First-principles data

Crystal & Symmetry & Case & Method & G0W0-corrected r2SCAN minimum direct band gap [eV] & r2SCAN-based G0W0 direct–fundamental gap difference [eV] \\
\hline
FLuTe & Pnma & start: r²SCAN & G₀W₀@r²SCAN & 3.51 & 0.31 \\
Ag$_4$K$_2$Se$_3$ & C2/m & start: r²SCAN & G₀W₀@r²SCAN & 0.75 & 0.00 \\
BFSe & Amm2 & start: r²SCAN & G₀W₀@r²SCAN & 4.61 & 0.47 \\
CaNaSb & Pnma & - & G₀W₀@r²SCAN & 2.28 & 0.04 \\
Cl$_4$CsHgRb & Ama2 & start: r²SCAN & G₀W₀@r²SCAN & 5.88 & 0.00 \\
Al$_3$N$_2$O$_3$Sc & P6$_3$/mmc & - & G₀W₀@r²SCAN & 6.43 & 0.57 \\
selenium(IV) oxide & P4$_2$/mbc & start: r²SCAN & G₀W₀@r²SCAN & 6.09 & 0.28 \\
MgPSY & P3m1 & - & G₀W₀@r²SCAN & 3.47 & 0.87 \\
antifluorite disodium sulfide & Fm$\bar{3}$m & start: r²SCAN & G₀W₀@r²SCAN & 4.73 & 0.00 \\
Cs2TeO4 & P4122 & start: r²SCAN & G₀W₀@r²SCAN & 4.87 & 0.03 \\
CaSn(BO3)2 & R-3 & start: r²SCAN & G₀W₀@r²SCAN & 7.38 & 0.35 \\
scheelite-type hafnium germanate & - & - & G₀W₀@r²SCAN & 6.97 & 0.11 \\